triclinic Tl2GeSe3 in P-1 / DFT-r2SCAN / cell volume V (Z = 2): 365.8 Å³ / volume per atom: 30.48 Å³
tetragonal InAlB2Sb4 in I-42m / DFT-HSE06 / conventional cell volume: 390.4 Å³ / number of atoms in the cell: 16
trigonal AgAl5 in P-3m1 / r²SCAN+SOC / unit cell volume (6 atoms): 96.87 Å³
monoclinic Na2CeScCl8 in P2/m / r²SCAN+U / unit cell volume (Z = 1): 328.4 Å³ / volume per atom: 27.37 Å³
tetragonal Hf2TiSiO8 in I-4m2 / TM / cell volume (24 atoms): 274.9 Å³
orthorhombic SiN in Pnnm / r²SCAN+D3(BJ) / unit-cell volume (8 atoms): 98.84 Å³ / volume per atom: 12.35 Å³
trigonal Ti5W4 in P-3m1 / DFT-r2SCAN / unit cell volume (Z = 1): 145.9 Å³ / volume per atom: 16.21 Å³
NaCuMgTe2 in P-4m2 / SCAN / cell volume (5 atoms): 137.2 Å³
cubic Ti3NbC4 in P-43m / DFT (LDA) / unit-cell volume (Z = 1): 102.4 Å³
trigonal Cs5TlSc2(BO3)4 in P-3m1 / DFT-r2SCAN / unit-cell volume (24 atoms): 381.8 Å³ / volume per atom: 15.91 Å³
cubic TiIrBi in F-43m / DFT-r2SCAN / unit cell volume (12 atoms): 246.7 Å³
trigonal Pb2CdF6 in P-3m1 / DFT-r2SCAN / volume of the unit cell: 142.7 Å³ / number of formula units Z: 1
tetragonal Ge9Sn in I-4 / PET-OMAD-S (machine-learned potential) / cell volume V (20 atoms): 477.4 Å³ / volume per atom: 23.87 Å³
orthorhombic TiCu5Ag3 in Imm2 / DFT-PBEsol / unit-cell volume: 247.7 Å³ / number of formula units Z: 2
B2 InTe / DFT-r2SCAN / unit-cell volume: 57.44 Å³ / number of formula units Z: 1 / volume per atom: 28.72 Å³
In2NAs in R3m / DFT-PBE / unit cell volume (hexagonal axes): 267.4 Å³ / number of atoms in the cell: 12